First-principles data

According to r2SCAN+U, triclinic O40SiTi16V7 (P-1) has a total spin moment of 23.00 μB per formula unit.

According to r2SCAN+rVV10, monoclinic BiIn2La2Sb3 (Pm) has a magnetic moment of 0.00 μB/formula unit.

According to r2SCAN+U, triclinic Co8LiO16 (P1) has a total spin moment of 1.0 μB/formula unit.

According to r2SCAN, tetragonal Bi2BrO4Yb (P4/mmm) has a total magnetic moment of 0.00 μB/formula unit.